Simulation summary

SrMn2Sb2 (P-3m1) was studied in DFT-HSE06 (remark: not the ground state; doubtful: it relaxed to a cell whose proportions differ from the given one's by over 8%), where its volume of the unit cell (5 atoms) equals 147.8 Å³.

intermetallic W₂RuAg (P4/mmm) was studied in PET-OMat-S (machine-learned potential), where its volume of the unit cell (4 atoms) equals 62.15 Å³ and its volume per atom equals 15.54 Å³.

intermetallic ZrW₇ (P4/mmm) was studied in optB86b-vdW, where its volume of the unit cell equals 131.0 Å³ and its number of formula units Z equals 1.

Within DFT-r2SCAN, intermetallic LaTi₂CoPd (I4mm) is found to have a volume of the unit cell of 191.4 Å³ and a number of formula units Z of 2.

Within GFN1-xTB (tight binding), InGa₃Al₄P₆As₂ (Cm) is found to have a volume of the unit cell of 715.4 Å³ and a number of formula units Z of 2.

Within DFT-PBE, TiSiO₄ (Pmn2₁) is found to have a volume of the unit cell of 112.2 Å³, a number of atoms in the cell of 12 and a volume per atom of 9.353 Å³.

intermetallic NbAl₂ (P6/mmm) was studied in DFT-r2SCAN, where its volume of the unit cell (3 atoms) equals 48.66 Å³ and its volume per atom equals 16.22 Å³.

Within optB88-vdW, AuLaO2 (R-3m) is found to have a volume of the unit cell (hexagonal axes, 12 atoms) of 235.9 Å³.

Within DFT-r2SCAN, the hafnium lead boride Hf₃PbB₅ (R3̄m) is found to have a volume of the unit cell (hexagonal axes, 54 atoms) of 682.0 Å³.

Li2S (Pnma) was studied in DFT-r2SCAN, where its volume of the unit cell (Z = 4) equals 172.8 Å³.

the vanadium oxide V₃O₅ (P1̄) was studied in r²SCAN+U, where its volume of the unit cell (Z = 2) equals 164.8 Å³ and its volume per atom equals 10.30 Å³.

Within DFT-r2SCAN, the magnesium cadmium nitride Mg₂CdN₂ (I4/mmm) is found to have a volume of the unit cell (Z = 2) of 128.9 Å³ and a volume per atom of 12.89 Å³.

the tin sulfide SnS₂ (I4̄2d) was studied in DFT-PBE, where its volume of the unit cell (Z = 4) equals 370.6 Å³.

intermetallic NbAgRu (P6₃/mmc) was studied in r²SCAN-L, where its volume of the unit cell (Z = 2) equals 98.65 Å³.

Within MACE-MPA-0 (machine-learned potential), 8H-ZnS is found to have a volume of the unit cell of 323.5 Å³ and a number of formula units Z of 8.

Li₂Mg₂NiPtSn₂ (P4̄m2) was studied in DFT-r2SCAN, where its volume of the unit cell (8 atoms) equals 128.2 Å³.

Fe3IrPt3Ni5 (Pmmm) was studied in DFT-PBEsol, where its volume of the unit cell equals 147.6 Å³ and its number of formula units Z equals 1.

Within PET-OMAD-S (machine-learned potential), the molybdenum phosphide MoP₂ (Cmc2₁) is found to have a volume of the unit cell of 172.2 Å³ and a number of atoms in the cell of 12.

intermetallic Hf₄NbZn₅ (P4/mmm) was studied in MACE-MPA-0 (machine-learned potential), where its volume of the unit cell (10 atoms) equals 175.3 Å³.

LiMnPO₄ (P4̄2₁m) was studied in revPBE (remark: not the ground state), where its volume of the unit cell equals 188.9 Å³ and its number of atoms in the cell equals 14.

GaAl₆As₆Bi (R3m) was studied in optB88-vdW, where its volume of the unit cell (hexagonal axes) equals 1047 Å³ and its number of atoms in the cell equals 42.

Within MACE-MPA-0+D3(BJ) (machine-learned potential), the barium strontium yttrium selenide BaSrY₂Se₆ (Cm) (remark: doubtful: it relaxed to a cell whose proportions differ from the given one's by over 8%) is found to have a volume of the unit cell (20 atoms) of 611.1 Å³.

the titanium tantalum germanide TiTaGe (I4/mmm) was studied in r²SCAN+SOC, where its volume of the unit cell (12 atoms) equals 204.4 Å³ and its volume per atom equals 17.03 Å³.

La2NiC2 (I4/mmm) was studied in HSE12, where its volume of the unit cell equals 186.9 Å³ and its number of formula units Z equals 2.

B2 PtTi (Pm-3m) was studied in DFT-PBEsol, where its volume of the unit cell (Z = 1) equals 30.92 Å³ and its volume per atom equals 15.46 Å³.

AgPdSbS₃ (P2₁2₁2₁) was studied in DFT-r2SCAN, where its volume of the unit cell (24 atoms) equals 543.4 Å³ and its volume per atom equals 22.64 Å³.

Hg₂Mg₅ZnS₄Te₄ (P1) was studied in MACE-MPA-0+D3(BJ) (machine-learned potential), where its volume of the unit cell equals 441.2 Å³ and its number of atoms in the cell equals 16.

Ag (Fm-3m) was studied in SCC-DFTB (tight binding), where its volume of the unit cell (4 atoms) equals 77.06 Å³ and its volume per atom equals 19.26 Å³.

K3GeTe3 (C2/c) was studied in r²SCAN+rVV10, where its volume of the unit cell equals 2055 Å³ and its number of formula units Z equals 8.

LaNi₂GeSb (P4/nmm) was studied in DFT-r2SCAN, where its volume of the unit cell equals 185.5 Å³ and its number of formula units Z equals 2.

Within r²SCAN+U, CrSO4·3H2O (Cc) is found to have a volume of the unit cell of 556.8 Å³ and a number of atoms in the cell of 60.

Within OFR2, intermetallic NbMo₃Ru₄ (P6̄m2) is found to have a volume of the unit cell of 117.3 Å³ and a number of formula units Z of 1.